When Rb2AuBr (space group Cmcm) is calculated with r2SCAN+rVV10, the field gradient Vzz (Br) is 0.33 ×10²¹ V/m², the field gradient's asymmetry (Br) is 0.82, the quadrupole coupling size (Br) is 2.49 MHz and the highest NQR line (Br) is 1.38 MHz.
We ran r²SCAN on NbSb₃O₈ (space group Pc) and found that its field gradient Vzz (Nb) is 8.81 ×10²¹ V/m², its field gradient's asymmetry (Nb) is 0.25, its quadrupole coupling size (Nb) is 68.2 MHz and its highest NQR line (Nb) is 11.3 MHz.
When Rb3SrZn2F9 (space group P-3m1) is calculated with r²SCAN, the field gradient Vzz (Sr) is -3.93 ×10²¹ V/m², the field gradient's asymmetry (Sr) is 0.00, the quadrupole coupling size (Sr) is 28.9 MHz, the highest NQR line (Sr) is 4.82 MHz, the field gradient Vzz (Zn) is 0.38 ×10²¹ V/m² and the field gradient's asymmetry (Zn) is 0.00.
When Li₂ZnSi (space group P6₃/mmc) is calculated with r²SCAN, the field gradient Vzz (Li) is -0.01 ×10²¹ V/m², the field gradient Vzz (Zn) is 11.1 ×10²¹ V/m², the field gradient's asymmetry (Zn) is 0.00, the quadrupole coupling size (Zn) is 32.8 MHz, the highest NQR line (Zn) is 9.83 MHz and the field gradient Vzz (Si) is 0.19 ×10²¹ V/m².
When Rb₂(SH)I (space group P2₁/m) is calculated with r2SCAN+rVV10, the field gradient Vzz (H) is 2.27 ×10²¹ V/m², the field gradient's asymmetry (H) is 0.00, the quadrupole coupling size (H) is 0.157 MHz, the highest NQR line (H) is 0.118 MHz, the field gradient Vzz (S) is 19.5 ×10²¹ V/m² and the field gradient's asymmetry (S) is 0.04.
We ran r²SCAN on LiAcSi (space group P6₃/mmc) and found that its field gradient Vzz (Li) is 0.33 ×10²¹ V/m², its field gradient's asymmetry (Li) is 0.00, its quadrupole coupling size (Li) is 0.321 MHz, its highest NQR line (Li) is 0.160 MHz, its field gradient Vzz (Ac) is -6.08 ×10²¹ V/m² and its field gradient's asymmetry (Ac) is 0.00.
When Ag₈Zn₂Al (space group C2/m) is calculated with r²SCAN, the field gradient Vzz (Zn) is -1.04 ×10²¹ V/m², the field gradient's asymmetry (Zn) is 0.44, the quadrupole coupling size (Zn) is 3.06 MHz, the highest NQR line (Zn) is 0.886 MHz, the field gradient Vzz (Al) is -0.59 ×10²¹ V/m² and the field gradient's asymmetry (Al) is 0.51.
When Cu₂ZnGaS₄ (space group I-42m) is calculated with r²SCAN, the field gradient Vzz (S) is 5.33 ×10²¹ V/m², the field gradient's asymmetry (S) is 0.16, the quadrupole coupling size (S) is 8.94 MHz and the highest NQR line (S) is 4.49 MHz.
When Sr3In2Al2 (space group Immm) is calculated with r²SCAN, the field gradient Vzz (In) is 11.1 ×10²¹ V/m², the field gradient's asymmetry (In) is 0.39, the quadrupole coupling size (In) is 208 MHz, the highest NQR line (In) is 34.2 MHz, the field gradient Vzz (Al) is 1.65 ×10²¹ V/m² and the field gradient's asymmetry (Al) is 0.24.
When Rb₂Pb₂BiSb (space group P3m1) is calculated with r2SCAN+rVV10, the field gradient Vzz (Bi) is -23.9 ×10²¹ V/m², the field gradient's asymmetry (Bi) is 0.00, the quadrupole coupling size (Bi) is 244 MHz, the highest NQR line (Bi) is 40.6 MHz, the field gradient Vzz (Sb) is -15.9 ×10²¹ V/m² and the field gradient's asymmetry (Sb) is 0.00.
We ran r²SCAN on ScPdSi₂ (space group Cmcm) and found that its field gradient Vzz (Sc) is 2.14 ×10²¹ V/m², its field gradient's asymmetry (Sc) is 0.14, its quadrupole coupling size (Sc) is 11.4 MHz, its highest NQR line (Sc) is 2.43 MHz, its field gradient Vzz (Pd) is -5.65 ×10²¹ V/m² and its field gradient's asymmetry (Pd) is 0.05.
When La₂Rh₃PdGa₄ (space group P-4m2) is calculated with r²SCAN, the field gradient Vzz (La) is 1.83 ×10²¹ V/m², the field gradient's asymmetry (La) is 0.34, the quadrupole coupling size (La) is 9.12 MHz, the highest NQR line (La) is 1.93 MHz, the field gradient Vzz (Pd) is 7.66 ×10²¹ V/m² and the field gradient's asymmetry (Pd) is 0.00.